DFT results

Ag<sub>5</sub>Br<sub>4</sub>F<sub>2</sub> (C2/m) was studied in r2SCAN+rVV10, where its E<sub>hull</sub> equals 74 meV per atom, its cohesive energy of the solid equals 2.75 eV per atom, its electronic DOS g(E<sub>F</sub>) equals 0.46 per eV per atom, its band-structure Sommerfeld coefficient γ<sub>band</sub> equals 11.9 mJ/(mol K²) and its density equals 5.95 g/cm^3.
Within r2SCAN meta-GGA, TaRu (Pmma) is found to have an E<sub>hull</sub> of 27 meV per atom, a cohesive energy of the solid of 7.53 eV per atom, an electronic DOS g(E<sub>F</sub>) of 0.45 per eV per atom, a band-structure Sommerfeld coefficient γ<sub>band</sub> of 2.12 mJ/(mol K²), a density of 14.88 g/cm^3 and a formation enthalpy with spin-orbit coupling of -0.411 eV per atom. Experimentally, TaRu (L1_0, P4/mmm) has a density of 14.83 g/cm³.
SrRhIrSi<sub>2</sub> (I-4m2) was studied in r2SCAN meta-GGA, where its E<sub>hull</sub> equals 0.0 meV per atom, its cohesive energy of the solid equals 5.72 eV per atom, its electronic DOS g(E<sub>F</sub>) equals 0.24 per eV per atom, its band-structure Sommerfeld coefficient γ<sub>band</sub> equals 2.85 mJ/(mol K²), its density equals 8.14 g/cm^3 and its formation enthalpy with spin-orbit coupling equals -0.967 eV per atom.
Within r2SCAN meta-GGA, MgHf2Rh4Sn (R-3m) is found to have an E<sub>hull</sub> of 22 meV per atom, a cohesive energy of the solid of 5.79 eV per atom, an electronic DOS g(E<sub>F</sub>) of 0.63 per eV per atom, a band-structure Sommerfeld coefficient γ<sub>band</sub> of 11.92 mJ/(mol K²), a density of 11.57 g/cm^3 and a formation enthalpy with spin-orbit coupling of -0.860 eV per atom.
ordered Mg<sub>0.25</sub>Zn<sub>0.75</sub>Pt (I4/mmm) was studied in r2SCAN meta-GGA, where its E<sub>hull</sub> equals 0.0 meV per atom, its cohesive energy of the solid equals 4.32 eV per atom, its electronic DOS g(E<sub>F</sub>) equals 0.21 per eV per atom, its band-structure Sommerfeld coefficient γ<sub>band</sub> equals 1.00 mJ/(mol K²), its density equals 14.39 g/cm^3 and its formation enthalpy with spin-orbit coupling equals -0.678 eV per atom.
Within r2SCAN meta-GGA, Rh4Si3As (Pm) is found to have an E<sub>hull</sub> of 22 meV per atom, a cohesive energy of the solid of 5.61 eV per atom, an electronic DOS g(E<sub>F</sub>) of 0.19 per eV per atom, a band-structure Sommerfeld coefficient γ<sub>band</sub> of 3.52 mJ/(mol K²) and a density of 8.31 g/cm^3.
Within r2SCAN meta-GGA, Eu2TbPuO6 (C2/m) is found to have an E<sub>hull</sub> of 65 meV per atom, an electronic DOS g(E<sub>F</sub>) of 0.92 per eV per atom, a band-structure Sommerfeld coefficient γ<sub>band</sub> of 21.6 mJ/(mol K²) and a density of 8.70 g/cm^3.
ScMgPtAg (F-43m) was studied in r2SCAN meta-GGA, where its E<sub>hull</sub> equals 41 meV per atom, its cohesive energy of the solid equals 4.30 eV per atom, its electronic DOS g(E<sub>F</sub>) equals 0.54 per eV per atom, its band-structure Sommerfeld coefficient γ<sub>band</sub> equals 5.04 mJ/(mol K²), its density equals 8.79 g/cm^3 and its formation enthalpy with spin-orbit coupling equals -0.712 eV per atom.
Within r2SCAN meta-GGA, HfTi<sub>2</sub>Ni<sub>3</sub>PdAs<sub>4</sub> (Pm) is found to have an E<sub>hull</sub> of 27 meV per atom, a cohesive energy of the solid of 4.87 eV per atom, an electronic DOS g(E<sub>F</sub>) of 0.18 per eV per atom, a band-structure Sommerfeld coefficient γ<sub>band</sub> of 4.7 mJ/(mol K²), a density of 8.39 g/cm^3 and a formation enthalpy with spin-orbit coupling of -0.758 eV per atom.
Within r2SCAN meta-GGA, Rh3In2S2 (R-3m) is found to have an E<sub>hull</sub> of 0.0 meV per atom, a cohesive energy of the solid of 4.48 eV per atom, an electronic DOS g(E<sub>F</sub>) of 0.46 per eV per atom, a band-structure Sommerfeld coefficient γ<sub>band</sub> of 7.56 mJ/(mol K²) and a density of 8.03 g/cm^3.
Ca2Cu4GaSi3 (P-4m2) was studied in r2SCAN meta-GGA, where its E<sub>hull</sub> equals 30 meV per atom, its cohesive energy of the solid equals 4.04 eV per atom, its electronic DOS g(E<sub>F</sub>) equals 0.36 per eV per atom, its band-structure Sommerfeld coefficient γ<sub>band</sub> equals 8.4 mJ/(mol K²) and its density equals 4.99 g/cm^3.
Within r2SCAN meta-GGA, MgAg5Sn (C2/c) is found to have an E<sub>hull</sub> of 67 meV per atom, a cohesive energy of the solid of 2.77 eV per atom, an electronic DOS g(E<sub>F</sub>) of 0.28 per eV per atom, a band-structure Sommerfeld coefficient γ<sub>band</sub> of 4.62 mJ/(mol K²), a density of 8.62 g/cm^3 and a formation enthalpy with spin-orbit coupling of -0.008 eV per atom.
ZrRhZnAl (F-43m) was studied in r2SCAN meta-GGA, where its E<sub>hull</sub> equals 81 meV per atom, its cohesive energy of the solid equals 4.74 eV per atom, its electronic DOS g(E<sub>F</sub>) equals 0.27 per eV per atom, its band-structure Sommerfeld coefficient γ<sub>band</sub> equals 2.52 mJ/(mol K²) and its density equals 7.51 g/cm^3.
Within r2SCAN meta-GGA, Nb2CoPt5 (Amm2) is found to have an E<sub>hull</sub> of 33 meV per atom, a cohesive energy of the solid of 6.37 eV per atom, an electronic DOS g(E<sub>F</sub>) of 0.38 per eV per atom, a band-structure Sommerfeld coefficient γ<sub>band</sub> of 7.28 mJ/(mol K²), a density of 16.63 g/cm^3 and a formation enthalpy with spin-orbit coupling of -0.602 eV per atom.
Within r2SCAN meta-GGA, VCr<sub>2</sub>B<sub>4</sub> (Immm) is found to have an E<sub>hull</sub> of 4 meV per atom, a cohesive energy of the solid of 5.78 eV per atom, an electronic DOS g(E<sub>F</sub>) of 0.60 per eV per atom, a band-structure Sommerfeld coefficient γ<sub>band</sub> of 9.87 mJ/(mol K²) and a density of 5.76 g/cm^3.
Within r2SCAN meta-GGA, VMo<sub>3</sub> (Immm) is found to have an E<sub>hull</sub> of 2 meV per atom, a cohesive energy of the solid of 5.49 eV per atom, an electronic DOS g(E<sub>F</sub>) of 0.48 per eV per atom, a band-structure Sommerfeld coefficient γ<sub>band</sub> of 4.48 mJ/(mol K²) and a density of 9.38 g/cm^3.